DFT results

According to DFT (PBEsol), CoRu₂Si [No. 216] has a cell volume (16 atoms) of 199.6 Å³. At the hybrid DFT (HSE06) level, RuTi₄ [No. 87] shows a cell volume of 159.7 Å³, a number of atoms in the cell of 10 and a volume per atom of 15.97 Å³.